Computed values

When Eu₃InO (Pm3̄m) is calculated with r2SCAN+rVV10, the bulk modulus is 53 GPa.
When VPtAl2 (P4/mmm) is calculated with PET-MAD-S 1.6 (machine-learned potential), the bulk modulus is 174 GPa.
When Ca2YPt2 (P4/mbm) is calculated with r²SCAN, the bulk modulus is 70 GPa.
We ran r²SCAN on CaGaTeO₆ (P3̄1c) and found that its bulk modulus is 107 GPa.
When LuFeNO (P4/mmm) is calculated with GGA-PBEsol, the bulk modulus is 175 GPa.
When La₂NiPd₃Al₂ (P3m1) is calculated with r²SCAN, the bulk modulus is 88 GPa.
When Er₅Ni₂In₄ (Pbam) is calculated with r²SCAN, the bulk modulus is 76 GPa.
When LaIr2 (Fd-3m) is calculated with r²SCAN, the bulk modulus is 187 GPa.
We ran r²SCAN on LaPd6Sb (P4/mmm) and found that its bulk modulus is 136 GPa.
We ran r²SCAN on TiV3Al2C2 (P3m1) and found that its bulk modulus is 175 GPa.
When HfTiSi4 (Amm2) is calculated with r²SCAN, the bulk modulus is 135 GPa.
When BeSiSb2 (I-42d) is calculated with r2SCAN+rVV10, the bulk modulus is 64 GPa.
When NdAuSb (P63/mmc) is calculated with r²SCAN, the bulk modulus is 76 GPa.
We ran r²SCAN on Ca₂RuSn₃ (P6₃/mmc) and found that its bulk modulus is 74 GPa.
We ran PET-OMAD-S (machine-learned potential) on In₂Ga₄AlAs₇ (R3m) and found that its bulk modulus is 60 GPa.
When Y₂PdAl₈ (P4/mmm) is calculated with r²SCAN, the bulk modulus is 90 GPa.